DFT results

[DFT (r2SCAN)] CuGaSSe (space group I-42d), random alloy: energy of mixing = 8.0 meV per atom, solid-solution interaction parameter W = 0.064 eV per shared site, ρ = 5.04 g/cm^3, (V − V_Vegard)/V_Vegard = -0.1 %
[r²SCAN+rVV10 shifted to the HSE06 gap] Br1 Cl1 F1 La1 (space group R3m, rhombohedral): direct absorption edge (α = 1 μm⁻¹) = 5.56 eV, theoretical excess of the optical onset over the energy gap = 0.23 eV, direct absorption edge (α = 10 μm⁻¹) = 5.71 eV, absorption coefficient at 589 nm from direct transitions = 0.00 per μm, maximum theoretical PV efficiency for a 0.5-micrometer-thick absorber (direct absorption only) = 0.0 %
[PET-OMat-S (machine-learned potential)] Cs1 K2 P2 Rb1 Zn1 (space group R3m, rhombohedral): G_VRH = 6.12 GPa, VRH-averaged elastic modulus E = 16.12 GPa, c11 = 25.77 GPa, c12 = 8.75 GPa, c13 = 8.46 GPa, c33 = 29.15 GPa
[r²SCAN+U shifted to the HSE06 gap] B1 Mn1 O4 Sr1 (space group Pnma, orthorhombic): refractive index extrapolated to infinite wavelength = 1.87, ε∞ = 3.48, n at 589 nm = 1.91, Δn(λ → ∞) = 0.139, birefringence Δn at 589 nm = 0.160, Abbe value = 27
[r²SCAN with spin–orbit coupling] As1 Cd2 P3 Si2 (space group C2, monoclinic), hole transport: thermoelectric power at 300 K and a carrier density of 1e+18 cm⁻³ = 398 uV/K, thermoelectric power at 300 K and a carrier density of 1e+19 cm⁻³ = 222 uV/K, thermoelectric power at 300 K and a carrier density of 1e+20 cm⁻³ = 129 uV/K, thermoelectric power at 300 K and a carrier density of 1e+21 cm⁻³ = 81 uV/K
[r²SCAN+rVV10] C8H24Cl4N2Pd (space group P4_2/mnm, tetragonal): electron effective mass in the ab plane = 7.8 m0, electron effective mass me* along the c direction = 3.1 m0
[DFT (r2SCAN)] Ce1 Co1 In5 (space group P4/mmm, tetragonal): ρ = 7.98 g/cm^3, formation energy ΔEcp relative to the most competing phases = -3 meV per atom, cohesive energy per atom = 3.29 eV per atom, total density of states (TDOS) at EF = 0.47 per eV per atom
[DFT (r2SCAN)] PdAl6Si2 (space group P-62m): cell volume per atom = 16.0 Å^3/atom
[r²SCAN with spin–orbit coupling] KCuZrS3 (space group Cmcm), holes (remark: The undoped crystal's own electrons and holes change the coefficient by 10 μV/K or more up to 10¹⁹ per cm³ at 900 K, and the second set's often at heavier doping and lower temperature too. Those values hang on the gap, and on giving electrons and holes the same relaxation time. r2SCAN usually makes a gap too narrow. HSE06 gives these bands a gap of 1.49 eV): (S²σ/τ)_max at T = 300 K = 8.2 ×10¹⁰ W/(m K² s), (S²σ/τ)_max at T = 600 K = 15 ×10¹⁰ W/(m K² s), (S²σ/τ)_max at T = 900 K = 23 ×10¹⁰ W/(m K² s)
[r²SCAN+U] Ba2NiO4 (space group I4/mmm): d ln M/d ln V = 1.51, bulk modulus = 93.6 GPa
[r²SCAN+rVV10] Ag2 Cl6 Hg1 K2 (space group C2/m, monoclinic): mh* (12° from c) = 2.5 m0, b-axis hole effective mass = 4.1 m0, hole effective mass at 12° from the a* axis = 6.1 m0
[DFT (r2SCAN)] RaSrPdF6 (space group Aea2): mean atoms-in-molecules (AIM) charge on Ra = 1.76 e, mean atoms-in-molecules (AIM) charge on Sr = 1.75 e, mean atoms-in-molecules (AIM) charge on Pd = 1.13 e, mean atoms-in-molecules (AIM) charge on F = -0.77 e
[LDA (VWN)] cubic CaSiO3 perovskite (space group Pm-3m), -3% uniaxial strain along [001]: directionally averaged hole effective mass (harmonic mean) = 0.832 m0
[DFT (r2SCAN)] Mo1 Ru5 Ti6 (space group Immm, orthorhombic): optical dielectric constant (real part, 633 nm) = 21, Im(ε) at 633 nm = 42
[GW (G0W0 from r²SCAN)] MgCd2Se3 (space group Imm2): theoretical Eg = 2.59 eV
[DFT-PBEsol] SrCaGeO4 (space group Cmcm): theoretical Eg = 2.96 eV
[hybrid DFT (HSE06)] Pd1 Si3 Zr1 (space group P2/m, monoclinic): theoretical Eg = 0.00 eV
[BLYP] Ni1 Ru4 V5 (space group P4/mmm, tetragonal) (remark: doubtful: it includes the strain energy of another functional's geometry): E_f = -0.18 eV per atom
[hybrid DFT (HSE06)] La2 Ni3 Sn1 (space group P-6m2, hexagonal) (remark: doubtful: it includes the strain energy of another functional's geometry): E_f = -0.41 eV per atom
[r²SCAN with HSE06 band edges] ordered In0.5Al0.5N (space group I-42d, tetragonal), aluminum on the indium site, Δμ from equilibrium with the host's decomposition products: E_form (EF at midgap) = 0.35 eV
[PET-OMat-S (machine-learned potential)] Au1 Cu3 Zn4 (space group P4/mmm, tetragonal): cell volume per atom = 13.8 Å^3/atom
[DFT (r2SCAN)] delta-AuSn (space group P63/mmc): ε″ (interband, 3 eV) = 8.1, ε″ (interband, 5 eV) = 3.5
[r²SCAN+rVV10] Ba4SnP4 (space group P42/nmc): √⟨u_c²⟩ of Ba at 298 K = 0.127 angstrom, rms vibrational amplitude of barium in a direction perpendicular to c at 298 K = 0.113 angstrom, √⟨u_c²⟩ of Sn at 298 K = 0.092 angstrom, rms vibrational amplitude of tin in a direction perpendicular to c at 298 K = 0.102 angstrom, √⟨u_c²⟩ of P at 298 K = 0.129 angstrom, rms vibrational amplitude of phosphorus in a direction perpendicular to c at 298 K = 0.112 angstrom
[r²SCAN+rVV10] Bi2 Sb1 Se5 (space group P2/m, monoclinic): E_f = -0.34 eV per atom